Cr1 F5 In2 [#12] by r2SCAN+U+rVV10 → average spin moment m$_{s}$ per Cr site including the moments it induces 3 μ_B
K3 Mn1 S3 [#14] by r2SCAN → average spin moment m$_{s}$ per Mn site including the moments it induces 3.84 μ_B
Nb1 Ni1 O6 Rh1 [#102] by r2SCAN → average spin moment m$_{s}$ per Ni site including the moments it induces 1.73 μ_B, average spin moment m$_{s}$ per Rh site including the moments it induces 1.49 μ_B
CrZn2Al8 [C2/m] by r2SCAN → average spin moment m$_{s}$ per Cr site including the moments it induces 2.67 μ_B